Within r2SCAN+rVV10, Be2Zn5S7 (R3m) (+1% biaxial strain parallel to (0001)) is found to have a hole effective mass (harmonic mean over directions) of 0.565 m0, a total energy per atom referenced to zero strain of 1.889 meV per atom and a mean in-plane stress σ∥ (positive = tensile) of 1.662 GPa.